Computed values

* intermetallic La₂Ir₅Ga₂ (R-3m): r2SCAN rigidity modulus 79.9 GPa, modulus of elasticity in tension 210 GPa, transverse contraction ratio 0.31, mass density 14 g/cm³, incompressibility K 185 GPa, universal anisotropy index A^U 0.16
* intermetallic YSc₅Zn₆ (Immm): r2SCAN ε_2 at 3 eV excluding the intraband (Drude) term 12, ε_2 at 5 eV excluding the intraband (Drude) term 6.5
* intermetallic FeMo₂Mn (F-43m): AM05 V/N 13 Å³/atom
* lutetium yttrium oxide (LuY₃O₆) (C2), Mg replacing Y, site 4c at 0.0 0.28 0.25: r2SCAN with HSE06 band edges number of unpaired electrons (q = +1) 0.00, number of unpaired electrons (q = 0) 1, number of unpaired electrons (q = -1) 0.00
* InGa7Sb8 (F-43m): GW (G0W0@HSE06) theoretical bandgap 0.7 eV
* strontium calcium sulfide (Sr₄CaS₅) (I4/mmm), at 300 K: r2SCAN+rVV10 frequency below which phonons contribute 50% of κ_L 62 cm⁻¹, frequency below which phonons contribute 90% of κ_L 132 cm⁻¹
* Cu3 Mn1 O16 P4 (Pm): r2SCAN+U energy above the ground-state hull 123 meV atom⁻¹, mass density 3.53 g/cm³
* potassium titanium oxide (K₂Ti₄O₉) (C2/m): HSE06, of the electrons alone, at long wavelengths birefringence 0.247, n 1.938
* Cl2 F1 Rb1 Sn1 (P2₁/m): r2SCAN+rVV10 EFG tensor eigenvalue V_zz for F 8.88 ×10²¹ V/m², quadrupole asymmetry parameter for fluorine 0.07
* Zn/InGaAs₂(001): r2SCAN with HSE06 band edges (remark: this method failed a lab check: a barrier's change between two contacts on one III–V crystal; this method failed a lab check: a barrier's change between two nitrides or other such compounds on Si or Ge) electron Schottky barrier 0.01 eV, hole Schottky barrier 0.51 eV
* actinium copper oxide (Ac₄CuO₇) (C2/m): r2SCAN+U energy above the ground-state hull 5 meV atom⁻¹, mass density 8.93 g/cm³, formation energy with SOC -3.222 eV per atom
* In3Al2N4Sb (R3m), at 4.5 GPa: PET-MAD-S 1.6 (machine-learned potential) V/N 16 Å³/atom